First-principles data

AM05+U predicts that FeVY2O2Se4 (C2/m) (remark: doubtful: it includes the strain energy of another functional's geometry) has a formation energy referenced to the C2/m phases of YVOSe2 and YFeOSe2 of -3.622 meV/atom.